First-principles data

| compound | symmetry | system | functional | remark | result |
|---|---|---|---|---|---|
| hcp Al(10-10) | - | t_film = 14.8 Å | GGA-PBE | doubtful | density of states within about 0.2 eV of the Fermi energy 0.456 states/eV per atom |
| hexagonal GePt | P63mc | - | SCAN | doubtful | density of states within about 0.2 eV of the Fermi energy 0.306 states/eV per atom; Fermi-surface average of vF 6.341 10⁵ m/s |
| tetragonal AlCu | P4/mmm | - | r2SCAN+SOC | - | density of states within about 0.2 eV of the Fermi energy 0.270 states/eV per atom |
| gamma-TiAl | P4/mmm | - | r²SCAN | - | density of states within about 0.2 eV of the Fermi energy 0.780 states/eV per atom; Fermi-surface average of vF 4.153 10⁵ m/s; Drude plasma energy ħω_p averaged over directions 4.991 eV; in-plane Drude plasma frequency 5.176 eV; c-axis Drude plasma frequency 4.599 eV; product of resistivity and electron mean free path, averaged over directions 9.138 10⁻¹⁶ Ω m² |
| 3R-CaSi2 | R-3m | under an applied pressure of 4 GPa | GGA-PBEsol | - | density of states within about 0.2 eV of the Fermi energy 0.255 states/eV per atom; Fermi-surface average of vF 4.079 10⁵ m/s; Drude plasma energy ħω_p averaged over directions 2.516 eV; c-axis Drude plasma frequency 3.014 eV; product of resistivity and electron mean free path, averaged over directions 35.23 10⁻¹⁶ Ω m²; product of resistivity and electron mean free path in the ab plane 36.75 10⁻¹⁶ Ω m² |
| tetragonal CuInPt2 | P4/mmm | - | GGA-PBEsol | - | density of states within about 0.2 eV of the Fermi energy 0.268 states/eV per atom; Fermi-surface average of vF 6.200 10⁵ m/s; Hill shear modulus 71.54 GPa; isotropic Young's modulus in the Voigt–Reuss–Hill (VRH) scheme 191.6 GPa; elastic stiffness constant C11 268.4 GPa; elastic stiffness constant C12 161.0 GPa |
| TiV2CN2 | P-6m2 | on the lattice of TiW2CN2 | GGA-PBEsol | - | density of states within about 0.2 eV of the Fermi energy 0.673 states/eV per atom; spin polarisation near the Fermi level -21.18 %; maximum site-projected spin moment 0.436 μ_B; Drude plasma energy ħω_p averaged over directions 3.165 eV; in-plane Drude plasma frequency 3.526 eV; c-axis Drude plasma frequency 2.275 eV |
| rhombohedral MoNW | R3m | lattice fixed to that of TaMoN | r²SCAN | - | density of states within about 0.2 eV of the Fermi energy 0.548 states/eV per atom; Fermi-surface average of vF 3.802 10⁵ m/s; Drude plasma energy ħω_p averaged over directions 4.305 eV; in-plane Drude plasma frequency 4.623 eV; c-axis Drude plasma frequency 3.586 eV; product of resistivity and electron mean free path, averaged over directions 11.73 10⁻¹⁶ Ω m² |
| hexagonal AgAlCu2 | P-6m2 | - | rev-vdW-DF2 | - | density of states within about 0.2 eV of the Fermi energy 0.355 states/eV per atom; Fermi-surface average of vF 9.339 10⁵ m/s |
| tetragonal Co2IrNb | P4/mmm | - | GGA-PBEsol | - | density of states within about 0.2 eV of the Fermi energy 0.824 states/eV per atom; Fermi-surface average of vF 3.210 10⁵ m/s; Hill shear modulus 160.3 GPa; isotropic Young's modulus in the Voigt–Reuss–Hill (VRH) scheme 405.8 GPa; elastic stiffness constant C11 448.1 GPa; elastic stiffness constant C12 240.1 GPa |
| ZrAl3 | Pm-3m | on the lattice of ZrIr3 | RPBE+SOC | - | density of states within about 0.2 eV of the Fermi energy 0.409 states/eV per atom; Fermi-surface average of vF 7.514 10⁵ m/s |
| KBi2 | Fd-3m | - | SCAN | doubtful | density of states within about 0.2 eV of the Fermi energy 0.276 states/eV per atom |
| cubic AlPt | Pm-3m | lattice fixed to that of ScPt | r²SCAN | - | density of states within about 0.2 eV of the Fermi energy 0.345 states/eV per atom; Drude plasma energy ħω_p averaged over directions 7.553 eV; product of resistivity and electron mean free path, averaged over directions 9.119 10⁻¹⁶ Ω m² |
| HfNbS4 | - | sheet | GGA-PBEsol | - | density of states within about 0.2 eV of the Fermi energy 0.373 states/eV per atom |
| LaAuGe | P63mc | - | r2SCAN+SOC | doubtful | density of states within about 0.2 eV of the Fermi energy 0.195 states/eV per atom |
| trigonal AlAsCW | P3m1 | - | GGA-PBE | - | density of states within about 0.2 eV of the Fermi energy 0.559 states/eV per atom; Fermi-surface average of vF 6.351 10⁵ m/s |
| hexagonal MoN2Nb | P63/mmc | - | r2SCAN+SOC | - | density of states within about 0.2 eV of the Fermi energy 0.275 states/eV per atom |
| orthorhombic Cd5Ga3 | Pmmm | +1% (010) biaxial strain | GGA-PBEsol | doubtful | density of states within about 0.2 eV of the Fermi energy 0.337 states/eV per atom; ΔE vs. the undeformed cell 0.833 meV per atom |
| monoclinic Mo2NbTa | P2/m | - | r²SCAN | - | density of states within about 0.2 eV of the Fermi energy 0.661 states/eV per atom; Fermi-surface average of vF 6.174 10⁵ m/s; Hill shear modulus 75.40 GPa; isotropic Young's modulus in the Voigt–Reuss–Hill (VRH) scheme 203.9 GPa; Drude plasma energy ħω_p averaged over directions 7.667 eV; product of resistivity and electron mean free path, averaged over directions 6.938 10⁻¹⁶ Ω m² |
| NbS2 | - | sheet, bilayer, 0° twist, S atop Nb | DFT-LDA | - | density of states within about 0.2 eV of the Fermi energy 0.822 states/eV per atom; interlayer binding energy of the bilayer 0.277 J/m2 |
| fluorite-type Al2Pt | - | - | GGA-PBEsol | - | density of states within about 0.2 eV of the Fermi energy 0.392 states/eV per atom; Fermi-surface average of vF 9.924 10⁵ m/s; Drude plasma energy ħω_p averaged over directions 7.975 eV; product of resistivity and electron mean free path, averaged over directions 8.211 10⁻¹⁶ Ω m² |
| cubic AlCu2Mo | F-43m | - | r²SCAN | - | density of states within about 0.2 eV of the Fermi energy 0.464 states/eV per atom; Fermi-surface average of vF 4.279 10⁵ m/s; spin polarisation near the Fermi level -12.89 %; maximum site-projected spin moment 1.452 μ_B |
| δ-AuSn | P63/mmc | +1.6% biaxial strain in the (11-20) plane | r²SCAN | - | density of states within about 0.2 eV of the Fermi energy 0.328 states/eV per atom; Fermi-surface average of vF 11.77 10⁵ m/s; Drude plasma energy ħω_p averaged over directions 7.410 eV; product of resistivity and electron mean free path, averaged over directions 11.16 10⁻¹⁶ Ω m²; ΔE vs. the undeformed cell 3.565 meV per atom; ⟨σ∥⟩ (tension positive) 1.466 GPa |
| tetragonal AlNbRu2 | P4/mmm | - | r²SCAN | - | density of states within about 0.2 eV of the Fermi energy 0.268 states/eV per atom; Fermi-surface average of vF 4.791 10⁵ m/s; Drude plasma energy ħω_p averaged over directions 3.965 eV; in-plane Drude plasma frequency 4.441 eV; c-axis Drude plasma frequency 2.780 eV; product of resistivity and electron mean free path, averaged over directions 20.36 10⁻¹⁶ Ω m² |